When NaSH (P21/m) is calculated with r²SCAN, the m*h (13° off [10−1]) is 0.91 m_e, the hole mass along the b-axis is 1.6 m_e and the m*h (10° off [101]) is 2.5 m_e.